DFT results

When Zr3Nb3Ge2Si in P-62m, no. 189 is calculated with SevenNet-0 (machine-learned potential), the unit cell volume is 166.2 Å³ and the number of formula units Z is 1.
When TiSn3SSe7 in P3m1 is calculated with vdW-DF-cx, the unit cell volume is 297.2 Å³, the number of atoms in the cell is 12 and the volume per atom is 24.76 Å³.